monoclinic KCrSnS₄ in Pm by r²SCAN => electron density of states mass 0.96 m_e, effective density of conduction states at 300 K 2.3e+19 per cm³, distance to the next conduction band of its spin 0.00 eV, hole mass 1.3 m_e, hole density of states mass 3.3 m_e, effective density of valence states at 300 K 1.5e+20 per cm³
SrPb2CrCl8 in P2/m by r2SCAN+U+rVV10 => electron density of states mass 20 m_e, effective density of conduction states at 300 K 2.2e+21 per cm³, distance to the next conduction band of its spin 1.18 eV, hole mass 8.6 m_e, hole density of states mass 7.7 m_e, effective density of valence states at 300 K 5.3e+20 per cm³